Crystal  Space group  System  Theory  Result
LiGd2RuO6  P21/c  155Gd Mössbauer spectrum  r2SCAN  Gd isomer shift relative to the SmPd₃ source 0.55 mm/s; gadolinium nuclear quadrupole coupling e²Qq -6.07 mm/s; Gd-site V_zz -13.8 ×10²¹ V/m²; EFG asymmetry parameter η at the Gd site 0.40
Hf₈FeZn₂  C2/m  -  r2SCAN  μ_Fe 1.60 Bohr magnetons
double perovskite Ba₂CaTeO₆  -  electron transport  HSE06 with spin–orbit coupling  S at carrier concentration 1e+18 cm⁻³ and T = 300 K -390 uV/K; S at carrier concentration 1e+19 cm⁻³ and T = 300 K -201 uV/K; S at carrier concentration 1e+20 cm⁻³ and T = 300 K -63 uV/K
MgAu₅As  P4/mmm  -  r2SCAN  PDOS(E_F) of gold 5d orbitals per eV per atom of Au 0.10; PDOS(E_F) of arsenic 4s orbitals per eV per atom of As 0.036; PDOS(E_F) of arsenic 4p orbitals per eV per atom of As 0.60
ZrPd₂Mg  P6₃/mmc  -  PBEsol  volume 17.5 Å^3/atom
Pb₂Cl₃F  C2/m  -  r2SCAN+rVV10 shifted to the HSE06 gap  long-wavelength index of refraction 1.99; ε_∞ 3.96; refractive index n (λ = 589 nm) 2.05; long-wavelength birefringence 0.022; Δn(589 nm) 0.022; Abbe number 24
YScIn  I4mm  -  r2SCAN  average interband contribution to Im(ε) in the 800–2500 nm range 30
Ba₂CoRuO₆  C2/m  -  r2SCAN+U  phonon free energy F_ph(50 K) 59 meV atom⁻¹; phonon free energy F_ph(100 K) 57 meV atom⁻¹; phonon free energy F_ph(200 K) 45 meV atom⁻¹; phonon free energy F_ph(298 K) 26 meV atom⁻¹; phonon free energy F_ph(600 K) -71 meV atom⁻¹; phonon free energy F_ph(1000 K) -255 meV atom⁻¹